{"formula": "Sr6Si2NF", "sg": "Fm-3m", "xc": "r²SCAN+rVV10 shifted to the HSE06 gap", "static refractive index n(0)": 3.91, "ion-clamped dielectric constant": 15.3, "refractive index at a wavelength of 589 nm": 3.26, "threshold energy for direct absorption of 1 per micrometer [eV]": 0.39, "calculated absorption threshold measured from the band-gap energy [eV]": 0.00, "threshold energy for direct absorption of 10 per micrometer [eV]": 1.09}
{"formula": "Cu2PrBa2TlO7", "sg": "P4/mmm", "xc": "r²SCAN shifted to the HSE06 gap", "static refractive index n(0)": 2.36, "ion-clamped dielectric constant": 5.57, "refractive index at a wavelength of 589 nm": 2.62, "birefringence Δn at long wavelengths": 0.201, "birefringence (λ = 589 nm)": 0.397, "threshold energy for direct absorption of 1 per micrometer [eV]": 2.41}